Calculated properties

AuAg2In2 (space group Fmm2) by PET-OMat-S (machine-learned potential) -> volume of the unit cell 415.0 Å³, number of formula units Z 4
zinc-blende AlAs (space group F-43m) by MACE-MPA-0 (machine-learned potential) -> volume of the unit cell (8 atoms) 187.0 Å³, volume per atom 23.38 Å³
CeCrF6 (space group No. 148) by r²SCAN+U -> volume of the unit cell (hexagonal axes) 277.7 Å³, number of formula units Z 3
YFeSi (space group P4/nmm) by DFT (PBEsol) -> volume of the unit cell (Z = 2) 102.8 Å³
NaAlS2 (space group No. 5) by PET-OMat-S (machine-learned potential) -> volume of the unit cell (16 atoms) 532.9 Å³
V3CoNi2Si3 (space group No. 156) by DFT (PBEsol) -> volume of the unit cell (Z = 1) 119.2 Å³, volume per atom 13.25 Å³
Ca2Ru2Si (space group No. 71) by r2SCAN meta-GGA -> volume of the unit cell (Z = 2) 198.5 Å³
ZrHfTi2O8 (space group No. 3) by MACE-MPA-0 (machine-learned potential) -> volume of the unit cell 158.2 Å³, number of formula units Z 1
CuIn2AsTe2 (space group No. 119) by r²SCANh -> volume of the unit cell (Z = 2) 354.6 Å³
Ta3C2 (space group No. 164) by PET-MAD-S 1.6 (machine-learned potential) -> volume of the unit cell (5 atoms) 63.94 Å³
HgAl2SiO6 (space group No. 14) by r2SCAN meta-GGA -> volume of the unit cell 434.0 Å³, number of formula units Z 4
CaZnPH (space group No. 166) by r2SCAN meta-GGA -> volume of the unit cell (hexagonal axes, 24 atoms) 397.8 Å³, volume per atom 16.57 Å³